{"compound": "Hg4Zn2SeTe5", "space_group": "Cm, monoclinic", "method": "PBEsol", "conventional cell volume [Å³]": 750.7, "number of formula units Z": 2, "volume per atom [Å³]": 31.28}
{"compound": "TlBa2InO5", "space_group": "Ima2, orthorhombic", "method": "r2SCAN", "conventional cell volume (36 atoms) [Å³]": 622.8, "volume per atom [Å³]": 17.30}
{"compound": "Sc3InGaN5", "space_group": "I4mm", "method": "PET-OMAD-S (machine-learned potential)", "conventional cell volume [Å³]": 223.6, "number of atoms in the cell": 20}
{"compound": "Sn3PbSe4", "space_group": "Pm-3m, cubic", "method": "r2SCAN+rVV10", "conventional cell volume (Z = 1) [Å³]": 217.8, "volume per atom [Å³]": 27.23}
{"compound": "GdSc3(BO3)4", "space_group": "R32, rhombohedral", "method": "r2SCAN", "conventional cell volume (hexagonal axes, 60 atoms) [Å³]": 652.2, "volume per atom [Å³]": 10.87}
{"compound": "monoclinic NaN3", "method": "PET-MAD-S 1.6 (machine-learned potential)", "conventional cell volume (8 atoms) [Å³]": 112.8, "volume per atom [Å³]": 14.10}
{"compound": "HfSe5", "space_group": "Cmcm, orthorhombic", "method": "HSE06", "conventional cell volume (24 atoms) [Å³]": 691.2}
{"compound": "Nb2WSiGe5", "space_group": "C2", "method": "r2SCAN", "conventional cell volume (18 atoms) [Å³]": 279.0}
{"compound": "KNaPbPt2Ir4B7N7Te12", "space_group": "P3, trigonal", "method": "r2SCAN+rVV10", "conventional cell volume [Å³]": 754.2, "number of formula units Z": 1}
{"compound": "Ti6Co5Ni3Zn2", "space_group": "Pm, monoclinic", "method": "MACE-MPA-0 (machine-learned potential)", "conventional cell volume [Å³]": 207.4, "number of formula units Z": 1}
{"compound": "CuZnNiF6", "space_group": "P42nm, tetragonal", "method": "r2SCAN+U", "conventional cell volume [Å³]": 202.5, "number of formula units Z": 2, "volume per atom [Å³]": 11.25}
{"compound": "Sc2Ag3", "space_group": "I4/mmm, tetragonal", "method": "r2SCAN", "conventional cell volume (Z = 2) [Å³]": 191.6, "volume per atom [Å³]": 19.16}
{"compound": "TiSiC2", "space_group": "P3m1", "method": "MACE-MPA-0 (machine-learned potential)", "conventional cell volume (4 atoms) [Å³]": 46.80}
{"compound": "chalcopyrite AgGaTe2", "method": "CHGNet 0.3.0 (machine-learned potential)", "remark": "doubtful: it relaxed to a cell whose proportions differ from the given one's by over 8%", "conventional cell volume (16 atoms) [Å³]": 496.0}
{"compound": "TaNbP2", "space_group": "Pmm2", "method": "SCAN", "conventional cell volume [Å³]": 62.83, "number of formula units Z": 1}
{"compound": "CoZn5", "space_group": "R32, rhombohedral", "method": "N12", "conventional cell volume (hexagonal axes, Z = 3) [Å³]": 234.4}